[r²SCAN] NaGaGe [P63/mmc]: conventional cell volume (Z = 2) = 140.5 Å³
[MACE-MPA-0 (machine-learned potential)] Pb4Sr4S4Te3Se [R3m, no. 160]: volume of the unit cell (hexagonal axes) = 1510 Å³, number of formula units Z = 3
[GGA-PBEsol] Cu2Ca3NaO6 [Cm, no. 8]: cell volume V (24 atoms) = 289.9 Å³, volume per atom = 12.08 Å³
[SevenNet-l3i5 (machine-learned potential)] SnTlF3 [Pm-3m, no. 221]: volume of the unit cell (Z = 1) = 105.0 Å³
[MS-PBEl] YHOS [P2_1/m, no. 11]: volume of the unit cell (8 atoms) = 126.8 Å³, volume per atom = 15.85 Å³
[HSE] InAl4P4As [R3m]: cell volume V (hexagonal axes) = 657.3 Å³, number of formula units Z = 3
[r²SCAN] ordered In0.5Al0.5O [Fd-3m, no. 227]: cell volume V = 508.5 Å³, number of atoms in the cell = 32, volume per atom = 15.89 Å³
[GFN1-xTB (tight binding)] TiWS2Se2 [Cm, no. 8]: cell volume V (12 atoms) = 211.1 Å³, volume per atom = 17.59 Å³
[GGA-PBE] NbTaSe3 [P2_1/m, no. 11]: unit cell volume = 205.1 Å³, number of formula units Z = 2
[r²SCAN] Y2Sr2O4IBr [P4mm, no. 99]: cell volume V = 439.5 Å³, number of atoms in the cell = 20
[r²SCAN] NiLaCa [Cmcm, no. 63]: cell volume V = 353.9 Å³, number of formula units Z = 4
[HSE] In2YKBr6 [R3, no. 146]: volume of the conventional unit cell (hexagonal axes) = 1183 Å³, number of atoms in the cell = 30
[PBE0] Sn5PbS6 [C2/m, no. 12]: unit cell volume = 592.3 Å³, number of formula units Z = 2, volume per atom = 24.68 Å³
[GGA-PBEsol] CoMnSr2O6 [P4/mmm, no. 123]: volume of the conventional unit cell = 108.1 Å³, number of atoms in the cell = 10, volume per atom = 10.81 Å³
[EAM (force field)] L12 FeNi3 [Pm-3m, no. 221]: volume of the conventional unit cell = 41.47 Å³, number of atoms in the cell = 4
[r²SCAN] Cr2AgLi3O8 [C2, no. 5]: unit cell volume = 338.5 Å³, number of atoms in the cell = 28
[r²SCAN] VCu3O4 [I-42m, no. 121]: unit cell volume = 183.6 Å³, number of atoms in the cell = 16, volume per atom = 11.47 Å³
[HSE] ZrPbO3 [P2_1/c, no. 14]: volume of the conventional unit cell = 327.4 Å³, number of formula units Z = 4
[GGA-PBE] FeNi2Ir [P4/mmm]: volume of the unit cell = 48.76 Å³, number of formula units Z = 1, volume per atom = 12.19 Å³
[PBEsol+D3(BJ)] NaAgTe [Cmme] (remark: doubtful: it relaxed to a cell whose proportions differ from the given one's by over 8%): unit-cell volume (Z = 4) = 326.4 Å³, volume per atom = 27.20 Å³
[r²SCAN] ordered Si0.5Ge0.5 [Pnnm, no. 58]: cell volume = 170.6 Å³, number of atoms in the cell = 8
[SevenNet-0 (machine-learned potential)] inverse Heusler Mn2CoAl [F-43m]: volume of the conventional unit cell = 189.3 Å³, number of formula units Z = 4, volume per atom = 11.83 Å³
[GGA-PBE] CuLiF2 [P6_3/mmc, no. 194]: unit-cell volume = 79.54 Å³, number of formula units Z = 2
[r²SCAN] Ga3FeN4 [Pmm2, no. 25]: volume of the unit cell = 91.52 Å³, number of formula units Z = 1